Ag4TeF10 (I4/m, tetragonal); r2SCAN; calculated width of the forbidden gap in the insulating spin sub-band 3.84 eV
MgCr4S8 (R3m); r2SCAN; calculated width of the forbidden gap in the insulating spin sub-band 1.30 eV
MnGaSe3 (Cmc21); r²SCAN+rVV10; calculated width of the forbidden gap in the insulating spin sub-band 1.39 eV
Mn2TiV3(PO4)6 (R3, rhombohedral); r2SCAN; calculated width of the forbidden gap in the insulating spin sub-band 2.24 eV
CuAuF4 (I4/mcm, tetragonal); r2SCAN; calculated width of the forbidden gap in the insulating spin sub-band 0.67 eV
K4Pa3PuTe8 (R-3m, rhombohedral); r²SCAN+rVV10; calculated width of the forbidden gap in the insulating spin sub-band 2.04 eV